Computed values

## Ba2Mg5Ag4 [Fmmm, #69]
r2SCAN results
single-crystal elastic constant C44: 22.9 GPa
single-crystal elastic constant C55: 17.5 GPa
single-crystal elastic constant C66: 15.8 GPa